Computed values

With HSE06, we obtain for Nb9AsO25 (space group P4/n) a conventional cell volume of 939.2 Å³ and a number of formula units Z of 2.

Calculations on CsFeZrTe$_{3}$ (space group #63) with r2SCAN yield a conventional cell volume of 792.7 Å³ and a number of atoms in the cell of 24.

Calculations on Ga$_{3}$AlAs$_{2}$P$_{2}$ (space group #156) with PET-MAD-S 1.6 (machine-learned potential) yield a conventional cell volume of 172.5 Å³ and a number of atoms in the cell of 8.

Calculations on AsAt$_{3}$ (space group #148) with LDA yield a conventional cell volume (hexagonal axes, 24 atoms) of 906.6 Å³.

With MS-B86bl, we obtain for HfTi$_{3}$Zr$_{4}$N$_{2}$ (space group #69) a conventional cell volume of 678.9 Å³ and a number of formula units Z of 4.

Calculations on Pt$_{2}$Ni (space group #12) with r2SCAN yield a conventional cell volume (Z = 4) of 168.0 Å³.

With r2SCAN+U, we obtain for Rb$_{2}$NiPdF$_{6}$ (space group #225) a conventional cell volume of 586.0 Å³ and a number of atoms in the cell of 40.

Calculations on Cd2HgTe3 (space group Cc) with Stillinger-Weber (force field) yield a conventional cell volume of 813.3 Å³ and a number of formula units Z of 4.

Calculations on Mo$_{2}$NiRh (space group #65) with PET-OMat-S (machine-learned potential) yield a conventional cell volume (Z = 2) of 112.1 Å³.

With PET-MAD-S 1.6 (machine-learned potential), we obtain for FrPdO2 (space group Cmcm) a conventional cell volume (Z = 4) of 396.3 Å³.

With r2SCAN, we obtain for YbPt$_{4}$Ge$_{12}$ (space group #204) a conventional cell volume (34 atoms) of 645.3 Å³ and a volume per atom of 18.98 Å³.

Calculations on PbSc$_{2}$Se$_{4}$ (space group #62) with r2SCAN+rVV10 yield a conventional cell volume (28 atoms) of 683.8 Å³.

Calculations on WTaNbAl$_{9}$ (space group #42) with GAM yield a conventional cell volume (48 atoms) of 728.9 Å³.

With PBE, we obtain for Al$_{5}$As$_{3}$Sb$_{2}$ (space group #160) a conventional cell volume (hexagonal axes, 30 atoms) of 782.2 Å³ and a volume per atom of 26.07 Å³.

Calculations on Rb$_{2}$NiPtCl$_{6}$ (space group #225) with r2SCAN+rVV10 yield a conventional cell volume (Z = 4) of 928.4 Å³ and a volume per atom of 23.21 Å³.

With PET-OMat-S (machine-learned potential), we obtain for TiCuAl$_{2}$ (space group #123) a conventional cell volume (4 atoms) of 58.81 Å³ and a volume per atom of 14.70 Å³.

With r2SCAN, we obtain for LaPdGa$_{2}$ (space group #63) a conventional cell volume (Z = 4) of 330.1 Å³.

Calculations on La (space group #194) with r2SCAN+rVV10 yield a conventional cell volume (6 atoms) of 225.4 Å³.

With PBEsol, we obtain for SiTeH$_{2}$ (space group #123) a conventional cell volume of 61.74 Å³ and a number of formula units Z of 1.

With r2SCAN, we obtain for β-SiC a conventional cell volume (8 atoms) of 82.61 Å³.

With PBE+D3, we obtain for Pb2(VO)3(SeO3)5 (space group Pnma) (remark: D3 may have made this false) a conventional cell volume of 1661 Å³ and a number of atoms in the cell of 112.

With r2SCAN, we obtain for CaPd2Si2 (space group I4/mmm) a conventional cell volume of 173.6 Å³ and a number of atoms in the cell of 10.

Calculations on Sn$_{3}$PtSe$_{8}$ (space group #12) with rev-vdW-DF2 yield a conventional cell volume (24 atoms) of 604.7 Å³.

Calculations on Tl2In3Cl2Br3 (space group Cm) with r2SCAN yield a conventional cell volume of 701.3 Å³ and a number of atoms in the cell of 20.

With r2SCAN, we obtain for Ag$_{2}$HfO$_{3}$ (space group #173) a conventional cell volume (24 atoms) of 359.3 Å³.

With rVV10, we obtain for Zr$_{3}$TiTe$_{8}$ (space group #166) a conventional cell volume (hexagonal axes) of 1135 Å³, a number of formula units Z of 3 and a volume per atom of 31.52 Å³.

With PBEsol, we obtain for RuAl12 (space group Im-3) a conventional cell volume (Z = 2) of 416.5 Å³ and a volume per atom of 16.02 Å³.

Calculations on Cu$_{16}$CdZn$_{7}$Si$_{7}$PoTe$_{32}$ (space group #111) with HSEsol yield a conventional cell volume of 1702 Å³, a number of formula units Z of 1 and a volume per atom of 26.59 Å³.

With PET-OMat-S (machine-learned potential), we obtain for VCoSi (space group F-43m) a conventional cell volume (Z = 4) of 159.3 Å³ and a volume per atom of 13.27 Å³.

Calculations on LaMgGeSi (space group #141) with r2SCAN yield a conventional cell volume (Z = 8) of 706.2 Å³ and a volume per atom of 22.07 Å³.

With r2SCAN, we obtain for ScRh2Sn2 (space group Pmmn) a conventional cell volume of 191.2 Å³ and a number of atoms in the cell of 10.

With r2SCAN, we obtain for KInTe$_{2}$ (space group #119) a conventional cell volume (8 atoms) of 294.8 Å³ and a volume per atom of 36.84 Å³.